- RbYS4 (space group P4/nbm), at 600 K: r2SCAN cutoff frequency for 50% of the phonon heat transport 57 cm-1, cutoff frequency for 90% of the phonon heat transport 158 cm-1
- GeSi2As4 (space group I-42m), for T = 600 K: r2SCAN cutoff frequency for 50% of the phonon heat transport 56 cm-1, cutoff frequency for 90% of the phonon heat transport 121 cm-1
- CuAlGeSe4 (space group I-4), at 600 K: r2SCAN cutoff frequency for 50% of the phonon heat transport 39 cm-1, cutoff frequency for 90% of the phonon heat transport 61 cm-1
- Y3Au3Sb4 (space group I-43d), for T = 600 K: r2SCAN cutoff frequency for 50% of the phonon heat transport 26 cm-1, cutoff frequency for 90% of the phonon heat transport 62 cm-1
- BeSnN2 (space group Pna2_1), for T = 300 K: r2SCAN cutoff frequency for 50% of the phonon heat transport 73 cm-1, cutoff frequency for 90% of the phonon heat transport 164 cm-1
- Sr2CoN2 (space group I4/mmm), at 300 K: r2SCAN cutoff frequency for 50% of the phonon heat transport 88 cm-1, cutoff frequency for 90% of the phonon heat transport 151 cm-1
- Zn2ZrF8 (space group C2/m), for T = 300 K: r2SCAN cutoff frequency for 50% of the phonon heat transport 52 cm-1, cutoff frequency for 90% of the phonon heat transport 209 cm-1
- MgZrPd2Sb2 (space group I-42d), for T = 600 K: r2SCAN cutoff frequency for 50% of the phonon heat transport 47 cm-1, cutoff frequency for 90% of the phonon heat transport 100 cm-1
- SrTa2O6 (space group C2/m), at 600 K: r2SCAN cutoff frequency for 50% of the phonon heat transport 59 cm-1, cutoff frequency for 90% of the phonon heat transport 363 cm-1
- TiMnCoGe (space group F-43m), at 600 K: r2SCAN cutoff frequency for 50% of the phonon heat transport 154 cm-1, cutoff frequency for 90% of the phonon heat transport 272 cm-1
- Zn2SnGeAs4 (space group I-4), for T = 300 K: r2SCAN cutoff frequency for 50% of the phonon heat transport 42 cm-1, cutoff frequency for 90% of the phonon heat transport 101 cm-1
- NiMn4O8 (space group C2/m), for T = 600 K: r²SCAN+U cutoff frequency for 50% of the phonon heat transport 86 cm-1, cutoff frequency for 90% of the phonon heat transport 332 cm-1
- CH4LiN3 (space group P21/c), at 300 K: r²SCAN+rVV10 cutoff frequency for 90% of the phonon heat transport 150 cm-1
- Ba2SiS4 (space group Pnma), for T = 300 K: r²SCAN+rVV10 cutoff frequency for 50% of the phonon heat transport 35 cm-1, cutoff frequency for 90% of the phonon heat transport 189 cm-1
- Nd2MoO4(SeO3)2 (space group P-1), for T = 600 K: r2SCAN cutoff frequency for 50% of the phonon heat transport 44 cm-1, cutoff frequency for 90% of the phonon heat transport 172 cm-1
- InSbSe (space group Cm), for T = 300 K: r²SCAN+rVV10 cutoff frequency for 50% of the phonon heat transport 33 cm-1, cutoff frequency for 90% of the phonon heat transport 68 cm-1
- NaBa2AgO4 (space group P4/mmm), for T = 600 K: r2SCAN cutoff frequency for 50% of the phonon heat transport 68 cm-1, cutoff frequency for 90% of the phonon heat transport 265 cm-1
- KAuSe2 (space group P4/mbm), for T = 600 K: r²SCAN+rVV10 cutoff frequency for 50% of the phonon heat transport 48 cm-1, cutoff frequency for 90% of the phonon heat transport 82 cm-1
- Sr2SnSbAs (space group P2_1/m), for T = 300 K: r²SCAN+rVV10 cutoff frequency for 50% of the phonon heat transport 30 cm-1, cutoff frequency for 90% of the phonon heat transport 80 cm-1
- Ga4SnO8 (space group C2/m), for T = 600 K: r2SCAN cutoff frequency for 50% of the phonon heat transport 77 cm-1, cutoff frequency for 90% of the phonon heat transport 220 cm-1
- In2AlSb3 (space group I-4m2), for T = 600 K: r²SCAN+rVV10 cutoff frequency for 50% of the phonon heat transport 29 cm-1, cutoff frequency for 90% of the phonon heat transport 76 cm-1
- CaCu3Ga2Sb2O12 (space group Pn-3), at 600 K: r2SCAN cutoff frequency for 50% of the phonon heat transport 77 cm-1, cutoff frequency for 90% of the phonon heat transport 188 cm-1
- scheelite-type HfSiO4 (space group I4_1/a), for T = 600 K: r2SCAN cutoff frequency for 50% of the phonon heat transport 83 cm-1, cutoff frequency for 90% of the phonon heat transport 406 cm-1
- CaCuN (space group P4_2/mmc), for T = 600 K: r2SCAN cutoff frequency for 50% of the phonon heat transport 123 cm-1, cutoff frequency for 90% of the phonon heat transport 238 cm-1